formula  space group  method  remark  result
GeO8SrV2  C2/c  r2SCAN  -  elastic modulus c11 97.7 GPa; elastic modulus c12 57.2 GPa; elastic modulus c13 30.9 GPa; elastic modulus c22 199 GPa; elastic modulus c23 58.5 GPa; elastic modulus c33 120 GPa
PTa2Ti  Cmcm  r2SCAN  -  elastic modulus c44 111 GPa; elastic modulus c55 123 GPa; elastic modulus c66 64.2 GPa
C3Er2Mo2  C2/m  r2SCAN  -  elastic modulus c11 298 GPa; elastic modulus c12 105 GPa; elastic modulus c13 129 GPa; elastic modulus c22 305 GPa; elastic modulus c23 65.9 GPa; elastic modulus c33 378 GPa
Sb2OTe2  C2/m  r2SCAN+rVV10  -  elastic modulus c11 51.6 GPa; elastic modulus c12 6.2 GPa; elastic modulus c13 4.9 GPa; elastic modulus c22 98.2 GPa; elastic modulus c23 22.5 GPa; elastic modulus c33 52.8 GPa
MgRu4Zr5  P4/mmm  r2SCAN  -  elastic modulus c11 300 GPa; elastic modulus c12 90.2 GPa; elastic modulus c13 91.7 GPa; elastic modulus c33 146 GPa; elastic modulus c44 67.0 GPa; elastic modulus c66 65.8 GPa
Rb2SSb2Se3  P1  r2SCAN+rVV10  -  elastic modulus c44 6.9 GPa; elastic modulus c55 6.9 GPa; elastic modulus c66 2.7 GPa; elastic modulus c14 -0.8 GPa; elastic modulus c15 1.0 GPa; elastic modulus c16 1.8 GPa
AgCuS4Sb  Imma  r2SCAN  -  elastic modulus c11 111 GPa; elastic modulus c12 36.4 GPa; elastic modulus c13 52.0 GPa; elastic modulus c22 136 GPa; elastic modulus c23 56.5 GPa; elastic modulus c33 72.6 GPa
LaSbO4  C2/c  r2SCAN  -  elastic modulus c11 278 GPa; elastic modulus c12 73.0 GPa; elastic modulus c13 110 GPa; elastic modulus c22 178 GPa; elastic modulus c23 99.0 GPa; elastic modulus c33 227 GPa
Zr8C3O2  C2/m  r2SCAN  -  elastic modulus c44 96.8 GPa; elastic modulus c55 83.7 GPa; elastic modulus c66 96.5 GPa; elastic modulus c15 12.7 GPa; elastic modulus c25 18.9 GPa; elastic modulus c35 -14.9 GPa
In3Mg2Rh2  C2/m  r2SCAN  -  elastic modulus c11 91.0 GPa; elastic modulus c12 75.2 GPa; elastic modulus c13 55.2 GPa; elastic modulus c22 124 GPa; elastic modulus c23 78.1 GPa; elastic modulus c33 142 GPa
C4OZr5  Immm  r2SCAN  -  elastic modulus c44 155 GPa; elastic modulus c55 172 GPa; elastic modulus c66 164 GPa
CaFe5O7  Cmcm  r2SCAN+U  -  elastic modulus c11 278 GPa; elastic modulus c12 116 GPa; elastic modulus c13 133 GPa; elastic modulus c22 222 GPa; elastic modulus c23 112 GPa; elastic modulus c33 212 GPa
K2MnS2  Ibam  r2SCAN+rVV10  -  elastic modulus c44 7.3 GPa; elastic modulus c55 16.6 GPa; elastic modulus c66 9.2 GPa
antiperovskite BiCa3N  Pm-3m  r2SCAN  -  elastic modulus c11 126 GPa; elastic modulus c12 26.3 GPa; elastic modulus c44 53.3 GPa
Ba6In2O  Fm-3m  r2SCAN  -  elastic modulus c11 33.0 GPa; elastic modulus c12 15.6 GPa; elastic modulus c44 12.9 GPa
AlAsCrO6  P-31c  r2SCAN+U  -  elastic modulus c11 416 GPa; elastic modulus c12 151 GPa; elastic modulus c13 129 GPa; elastic modulus c33 337 GPa; elastic modulus c44 159 GPa; elastic modulus c15 -3.3 GPa
La2Pt4B  P21/m  r2SCAN  elastically unstable  elastic modulus c46 7.6 GPa
Bi2GaNiO6  R3  r2SCAN+U  -  elastic modulus c15 -4.7 GPa
Au2Sb  C2/m  r2SCAN  -  elastic modulus c46 -15.8 GPa
CPTi3  Cmcm  r2SCAN  -  elastic modulus c11 360 GPa; elastic modulus c12 108 GPa; elastic modulus c13 103 GPa; elastic modulus c22 257 GPa; elastic modulus c23 137 GPa; elastic modulus c33 375 GPa
CsMo2Na3O20U4  P-1  r2SCAN  -  elastic modulus c44 33.8 GPa; elastic modulus c55 16.7 GPa; elastic modulus c66 21.5 GPa; elastic modulus c14 -0.2 GPa; elastic modulus c15 0.0 GPa; elastic modulus c16 4.9 GPa
F5Mg4N  C2/m  r2SCAN  -  elastic modulus c44 9.6 GPa; elastic modulus c55 26.8 GPa; elastic modulus c66 63.5 GPa; elastic modulus c15 -3.9 GPa; elastic modulus c25 2.7 GPa; elastic modulus c35 -22.3 GPa
AlGe  Cmc21  r2SCAN  -  elastic modulus c44 46.2 GPa; elastic modulus c55 14.6 GPa; elastic modulus c66 24.9 GPa
BH12N4Na  Cc  r2SCAN  -  elastic modulus c46 -1.4 GPa
GaScZn  Imm2  r2SCAN  -  elastic modulus c44 71.2 GPa; elastic modulus c55 77.8 GPa; elastic modulus c66 73.3 GPa
As4Ba2In2Mg  C2/m  r2SCAN+rVV10  -  elastic modulus c11 67.9 GPa; elastic modulus c12 22.7 GPa; elastic modulus c13 26.8 GPa; elastic modulus c22 110 GPa; elastic modulus c23 26.0 GPa; elastic modulus c33 91.2 GPa
CsPtO2  Cmcm  r2SCAN+rVV10  -  elastic modulus c44 12.0 GPa; elastic modulus c55 5.2 GPa; elastic modulus c66 5.6 GPa
CoO5PdSr2  Cmc21  r2SCAN+U  -  elastic modulus c44 58.5 GPa; elastic modulus c55 51.4 GPa; elastic modulus c66 56.1 GPa
Br3H3NSc  P-1  r2SCAN+rVV10  -  elastic modulus c11 28.4 GPa; elastic modulus c12 5.9 GPa; elastic modulus c13 8.5 GPa; elastic modulus c22 28.5 GPa; elastic modulus c23 9.8 GPa; elastic modulus c33 29.0 GPa
GePt3Sc4  R-3m  r2SCAN  -  elastic modulus c11 185 GPa; elastic modulus c12 116 GPa; elastic modulus c13 97.4 GPa; elastic modulus c33 203 GPa; elastic modulus c44 35.6 GPa; elastic modulus c14 -14.3 GPa
AgF6O2SSb  P21/c  r2SCAN  -  elastic modulus c11 38.4 GPa; elastic modulus c12 6.7 GPa; elastic modulus c13 9.7 GPa; elastic modulus c22 32.4 GPa; elastic modulus c23 15.7 GPa; elastic modulus c33 41.5 GPa
C12H18  P-1  r2SCAN+rVV10  -  elastic modulus c44 7.8 GPa; elastic modulus c55 8.6 GPa; elastic modulus c66 15.3 GPa; elastic modulus c14 -1.2 GPa; elastic modulus c15 -0.4 GPa; elastic modulus c16 -5.2 GPa